Ta5Cr [C2/m, No. 12] by r²SCAN → stiffness matrix element C44 49.8 GPa, stiffness matrix element C55 59.0 GPa, stiffness matrix element C66 55.9 GPa, stiffness matrix element C15 -1.0 GPa, stiffness matrix element C25 5.1 GPa, stiffness matrix element C35 -2.1 GPa
TbMnSi [P4/nmm, No. 129] by r²SCAN → stiffness matrix element C11 161 GPa, stiffness matrix element C12 38.5 GPa, stiffness matrix element C13 53.7 GPa, stiffness matrix element C33 159 GPa, stiffness matrix element C44 66.0 GPa, stiffness matrix element C66 80.4 GPa
Y2Cu5Zn5 [Pmmm] by r²SCAN → stiffness matrix element C44 48.0 GPa, stiffness matrix element C55 54.1 GPa, stiffness matrix element C66 49.8 GPa
InGe6Te8 [R-3, No. 148] by r2SCAN+rVV10 → stiffness matrix element C11 56.8 GPa, stiffness matrix element C12 22.2 GPa, stiffness matrix element C13 17.8 GPa, stiffness matrix element C33 20.1 GPa, stiffness matrix element C44 7.1 GPa, stiffness matrix element C14 4.6 GPa
CdPtF6 [R-3, No. 148] by r²SCAN → stiffness matrix element C11 47.3 GPa, stiffness matrix element C12 14.7 GPa, stiffness matrix element C13 30.6 GPa, stiffness matrix element C33 63.6 GPa, stiffness matrix element C44 30.6 GPa, stiffness matrix element C14 -12.8 GPa
Ba2OS [Pmn2_1, No. 31] by r2SCAN+rVV10 → stiffness matrix element C44 19.3 GPa, stiffness matrix element C55 18.4 GPa, stiffness matrix element C66 28.8 GPa
Co5FeS8 [F-43m, No. 216] by r2SCAN+U and HSE06 → stiffness matrix element C11 167 GPa, stiffness matrix element C12 78.5 GPa, stiffness matrix element C44 64.2 GPa
DyPdGa2 [Cmcm, No. 63] by r²SCAN → stiffness matrix element C44 63.0 GPa, stiffness matrix element C55 81.9 GPa, stiffness matrix element C66 42.2 GPa
BiSbTe3 [R3m, No. 160] by r2SCAN+rVV10 → stiffness matrix element C11 73.2 GPa, stiffness matrix element C12 18.9 GPa, stiffness matrix element C13 18.5 GPa, stiffness matrix element C33 32.5 GPa, stiffness matrix element C44 20.1 GPa, stiffness matrix element C14 -10.5 GPa
3R-MoSe2 [R3m] by r2SCAN+rVV10 → stiffness matrix element C11 186 GPa, stiffness matrix element C12 46.7 GPa, stiffness matrix element C13 14.1 GPa, stiffness matrix element C33 43.9 GPa, stiffness matrix element C44 15.4 GPa, stiffness matrix element C14 3.7 GPa
Ni3MoO4(TeO3)2 [P2_12_12_1, No. 19] by r2SCAN+U → stiffness matrix element C44 24.6 GPa, stiffness matrix element C55 32.1 GPa, stiffness matrix element C66 35.2 GPa
HoPt2Si2 [P4/nmm, No. 129] by r²SCAN → stiffness matrix element C11 239 GPa, stiffness matrix element C12 101 GPa, stiffness matrix element C13 155 GPa, stiffness matrix element C33 246 GPa, stiffness matrix element C44 65.2 GPa, stiffness matrix element C66 5.4 GPa
Ti3MoGa2 [P4/mmm] by r²SCAN → stiffness matrix element C11 187 GPa, stiffness matrix element C12 131 GPa, stiffness matrix element C13 103 GPa, stiffness matrix element C33 204 GPa, stiffness matrix element C44 67.1 GPa, stiffness matrix element C66 53.6 GPa
Pd6AlSn [P4/mmm] by r²SCAN → stiffness matrix element C11 207 GPa, stiffness matrix element C12 156 GPa, stiffness matrix element C13 157 GPa, stiffness matrix element C33 206 GPa, stiffness matrix element C44 79.4 GPa, stiffness matrix element C66 76.8 GPa
KSmHP3O10 [P-1, No. 2] by r²SCAN → stiffness matrix element C45 5.9 GPa, stiffness matrix element C46 5.7 GPa, stiffness matrix element C56 5.6 GPa
Ag4TiTe4 [I-42m, No. 121] by r2SCAN+rVV10 → stiffness matrix element C11 60.0 GPa, stiffness matrix element C12 36.0 GPa, stiffness matrix element C13 38.9 GPa, stiffness matrix element C33 59.0 GPa, stiffness matrix element C44 10.9 GPa, stiffness matrix element C66 20.1 GPa
NbCr2Si6 [C222] by r²SCAN → stiffness matrix element C11 369 GPa, stiffness matrix element C12 63.4 GPa, stiffness matrix element C13 83.7 GPa, stiffness matrix element C22 399 GPa, stiffness matrix element C23 91.1 GPa, stiffness matrix element C33 427 GPa
Ag3Zn2Ga3 [P-1, No. 2] by r²SCAN → stiffness matrix element C11 102 GPa, stiffness matrix element C12 71.1 GPa, stiffness matrix element C13 69.0 GPa, stiffness matrix element C22 118 GPa, stiffness matrix element C23 66.5 GPa, stiffness matrix element C33 120 GPa
RbCu3S2 [C2/m, No. 12] by r²SCAN → stiffness matrix element C44 21.1 GPa, stiffness matrix element C55 21.0 GPa, stiffness matrix element C66 15.3 GPa, stiffness matrix element C15 -6.0 GPa, stiffness matrix element C25 4.8 GPa, stiffness matrix element C35 5.2 GPa
LaYPdGa [Amm2, No. 38] by r²SCAN → stiffness matrix element C44 22.3 GPa, stiffness matrix element C55 26.1 GPa, stiffness matrix element C66 34.3 GPa
TeO2 [P-1] by r2SCAN+rVV10 → stiffness matrix element C11 42.5 GPa, stiffness matrix element C12 23.6 GPa, stiffness matrix element C13 32.7 GPa, stiffness matrix element C22 79.9 GPa, stiffness matrix element C23 19.0 GPa, stiffness matrix element C33 85.7 GPa
Sr5In2As6 [Pbam, No. 55] by r2SCAN+rVV10 → stiffness matrix element C11 98.9 GPa, stiffness matrix element C12 19.9 GPa, stiffness matrix element C13 22.9 GPa, stiffness matrix element C22 87.4 GPa, stiffness matrix element C23 30.4 GPa, stiffness matrix element C33 98.9 GPa
nickel monosilicide [C2/m, No. 12] by r²SCAN → stiffness matrix element C11 367 GPa, stiffness matrix element C12 137 GPa, stiffness matrix element C13 127 GPa, stiffness matrix element C22 160 GPa, stiffness matrix element C23 137 GPa, stiffness matrix element C33 329 GPa
ZrTaO4 [P2_1/c, No. 14] by r²SCAN → stiffness matrix element C46 -57.7 GPa